| formula | space group | case | method | result |
|---|---|---|---|---|
| K<sub>6</sub>Na<sub>3</sub>GaSb<sub>4</sub> | #194 | Mn replacing Ga, optimal growth conditions for forming the defect | r2SCAN+rVV10 with HSE06 band edges | formation energy in the -2 charge state with the Fermi level at the valence band maximum 2.67 eV; formation energy in the -3 charge state with the Fermi level at the valence band maximum 4.23 eV |
| Ag<sub>2</sub>CuAsO<sub>4</sub> | #1 | Ag-on-Cu antisite, optimal growth conditions for forming the defect | r2SCAN with HSE06 band edges | formation energy in the 0 charge state with the Fermi level at the valence band maximum -0.07 eV |